Calculated properties

TmHfPd4Sn2 (R-3m); DFT-PBE; bulk modulus B0: 121 GPa